Hf2Zr2TiN5 (I4mm) / DFT (r2SCAN) / conventional cell volume 228.9 Å³ / number of formula units Z 2
GeMn₂Pd₃ (C2/m) / DFT (r2SCAN) / cell volume 355.7 Å³ / number of formula units Z 4
AlNaSi (P4/nmm) / DFT (LDA) / unit-cell volume (6 atoms) 119.0 Å³
Hg₄SeTe₃ (P4̄m2) / DFT (r2SCAN) (remark: doubtful: two programs disagree under PBEsol) / cell volume V 271.8 Å³ / number of atoms in the cell 8